DFT results

optB88-vdW run on Ga3AlN3Sb in R3m, No. 160 (remark: doubtful: it includes the strain energy of another functional's geometry) finished: ΔEf = -0.17 eV/atom
r2SCAN+U run on NiPt3O4 in Cmmm finished: ΔEf = -0.66 eV/atom
RPA@PBEsol run on TiN in P-6m2, No. 187 (remark: doubtful: it includes the strain energy of another functional's geometry) finished: ΔEf = -1.39 eV/atom; vs experiment: TiN (cubic, Fm-3m): formation enthalpy = -338 kJ/mol, or -1.75 eV/atom (298 K)
r2SCAN+rVV10 run on GaC5NH5I3 in P-1, No. 2 finished: ΔEf = -0.20 eV/atom
HSE06 run on BaZrF6 in Cmme finished: ΔEf = -4.03 eV/atom
r2SCAN run on CaY2O4 in Fd-3m, No. 227 finished: ΔEf = -3.63 eV/atom
PBEsol run on Mg2V2Zr in I4/mmm, No. 139 (remark: not the ground state; doubtful) finished: ΔEf = 0.36 eV/atom
r2SCAN+U run on CoMnO2(BO3) in C2 finished: ΔEf = -1.86 eV/atom
r2SCAN run on La2Ni3IrGe4 in P4mm, No. 99 finished: ΔEf = -0.72 eV/atom
r2SCAN run on Ca2YNbO6 in P21/c, No. 14 finished: ΔEf = -3.39 eV/atom
r2SCAN run on Na2CsNbO4 in I-42m, No. 121 finished: ΔEf = -2.37 eV/atom
r2SCAN run on Sc3ZrN in R3m, No. 160 finished: ΔEf = -0.84 eV/atom